Calculated properties

Calculations on monoclinic Hg2GaTe3Br [Pc] with r2SCAN+rVV10 yield a magnetic moment of 0.00 μB per atom.